{"formula": "Ge2 La2 Mg1 Zn1", "sg": "Immm", "xc": "PBEsol", "cell volume [Å³]": 279.1, "number of formula units Z": 2}
{"formula": "CoNiSn2", "sg": "P4/mmm", "xc": "PBE", "cell volume [Å³]": 64.02, "number of atoms in the cell": 4}
{"formula": "alpha-VIr", "sg": "Cmmm", "xc": "r2SCAN", "cell volume (8 atoms) [Å³]": 108.6}
{"formula": "Al3 Ho1", "sg": "R-3m", "xc": "r2SCAN", "cell volume (hexagonal axes, 60 atoms) [Å³]": 1131}
{"formula": "O4 Ta1 Ti1", "sg": "I4_1md", "xc": "PBEsol", "cell volume (Z = 4) [Å³]": 266.7}
{"formula": "Nb1 O5 V1", "sg": "Cm", "xc": "optB88-vdW", "cell volume (Z = 2) [Å³]": 186.6}
{"formula": "RbIn4", "sg": "I4/mmm", "xc": "r²SCAN+SOC", "cell volume (Z = 2) [Å³]": 309.2}
{"formula": "As1 Cu1 Sc2", "sg": "Cmcm", "xc": "r2SCAN", "cell volume [Å³]": 313.1, "number of atoms in the cell": 16, "volume per atom [Å³]": 19.57}
{"formula": "TiPdRhGa", "sg": "I-4m2", "xc": "AM05", "cell volume [Å³]": 112.7, "number of atoms in the cell": 8}
{"formula": "Mg1 Ni3", "sg": "P6_3/mmc", "xc": "r2SCAN", "remark": "doubtful", "cell volume (8 atoms) [Å³]": 94.92, "volume per atom [Å³]": 11.86}
{"formula": "Al3 Ru4 W1", "sg": "Cmmm", "xc": "PET-MAD-S 1.6 (machine-learned potential)", "cell volume (32 atoms) [Å³]": 439.1, "volume per atom [Å³]": 13.72}
{"formula": "Ag3 Co3 W2", "sg": "Amm2", "xc": "r2SCAN", "cell volume [Å³]": 231.3, "number of formula units Z": 2}
{"formula": "Ba1 Pt1 Si1 Sn2", "sg": "I4mm", "xc": "r2SCAN", "cell volume [Å³]": 244.3, "number of formula units Z": 2}
{"formula": "C11H6ClMnO4S", "sg": "P-1", "xc": "r²SCAN+rVV10", "cell volume [Å³]": 591.8, "number of atoms in the cell": 48}
{"formula": "rock-salt AgBr", "sg": "Fm-3m", "xc": "PBEsol", "cell volume (Z = 4) [Å³]": 182.6, "volume per atom [Å³]": 22.83}
{"formula": "Mn1 Nb1 O6 Pb2", "sg": "I2_12_12_1", "xc": "r²SCAN+rVV10", "cell volume [Å³]": 541.2, "number of formula units Z": 4, "volume per atom [Å³]": 13.53}
{"formula": "SrSnO3", "sg": "R-3", "xc": "PET-MAD-S 1.6 (machine-learned potential)", "cell volume (hexagonal axes) [Å³]": 441.3, "number of formula units Z": 6}
{"formula": "Ba3 Se1 Te2", "sg": "P-3m1", "xc": "LDA", "cell volume [Å³]": 229.2, "number of atoms in the cell": 6}
{"formula": "Ba3 O8 Ta2", "sg": "R-3m", "xc": "r2SCAN", "cell volume (hexagonal axes) [Å³]": 681.8, "number of formula units Z": 3}
{"formula": "Ni4 Pd1 Si10", "sg": "Immm", "xc": "PBE", "cell volume (Z = 2) [Å³]": 421.2}
{"formula": "Ba3 O8 Sr3 Ti1", "sg": "C2/m", "xc": "SevenNet-l3i5+D3(BJ) (machine-learned potential)", "cell volume (30 atoms) [Å³]": 562.4}
{"formula": "Be2ZnCdO4", "sg": "Pm", "xc": "PBEsol", "cell volume (8 atoms) [Å³]": 78.42}
{"formula": "Hg1 P1 Sb1", "sg": "C2", "xc": "r²SCAN+rVV10", "cell volume (Z = 4) [Å³]": 314.0}
{"formula": "Au3Te6BrCl2", "sg": "P1", "xc": "BEEF-vdW", "cell volume (Z = 1) [Å³]": 376.7, "volume per atom [Å³]": 31.39}